Computed values

| Compound | Space group | Case | Functional | Unoccupied surface-state position below the conduction band edge [eV] | Tensile surface stress τ averaged over in-plane directions [N/m] |
|---|---|---|---|---|---|
| Cu2InAlS4(100) | #121 | terminated by 2 S over Cu2InAl | r2SCAN meta-GGA | 0.36 | 1.0 |